DFT results

## Ag2ZnSb in P-1, triclinic
r2SCAN+rVV10 results
theoretical E_gap: 0.00 eV

## Li2C5O5·2H2O in C2/c, monoclinic
DFT-HSE06 results
theoretical E_gap: 2.43 eV